First-principles data

According to r²SCAN, AgKO [I4/mmm] (temperature: 300 K) has a lattice thermal conductivity along the a axis of 2.6 W/(m K), a κL along b of 2.6 W/(m K) and a κ_lat (c axis) of 2.6 W/(m K).
According to r²SCAN, InAgMg₂S₄ [Cm] has a cell parameter a of 14.78 Å, a b of 4.062 Å, a lattice constant c of 7.053 Å, a density of 3.528 g/cm^3, a nearest-neighbor distance averaged over all atoms of 2.443 Å and a β angle of the conventional unit cell of 117.4 deg.
At the r²SCAN level, NpLa₂LiS₆ [P2₁/c] shows a theoretical min. direct gap of 0.88 eV and a theoretical energy gap including spin-orbit interaction of 0.80 eV.
At the r²SCAN level, Co₂MnY₂ [Cmce] shows a G-modulus of 28 GPa and a Young's modulus E of 74 GPa.